Computed values

BaCaZn2Ga2 [P-3m1] / r²SCAN / B0: 46 GPa
Rh2Cu3 [R-3m] / HSE03 / B0: 178 GPa
Mg2Zr2WO6(BO3)2 [C2] / r²SCAN / B0: 166 GPa
GeOSe [P21/c] / r²SCAN+rVV10 / B0: 20 GPa
SrZnPF [P4/nmm] / r²SCAN / B0: 66 GPa
MgRuO4 [Cmcm] / r²SCAN / B0: 59 GPa
Ba2SbO4 [I4/mmm] / r²SCAN / B0: 105 GPa
Li3Tl [Fm-3m] / r²SCAN / B0: 25 GPa
Ba2GaTaO6 [Fm-3m] / r²SCAN / B0: 172 GPa
Nb3Si [I-4] / r²SCAN / B0: 186 GPa
Mn2O(AsO4) [C2/c] / r²SCAN+U / B0: 108 GPa
Ti4VIn3 [P4/mmm] / r²SCAN / B0: 110 GPa
TaNiPt [Amm2], 1 + 1 superlattice / SevenNet-l3i5 (machine-learned potential) / B0: 198 GPa
Y2HgTe [Cmcm] / r²SCAN / B0: 67 GPa
Cs4U3Mo3O20 [P1] / r²SCAN / B0: 30 GPa
CaAg2Te2 [P-3m1] / PBEsol / B0: 51 GPa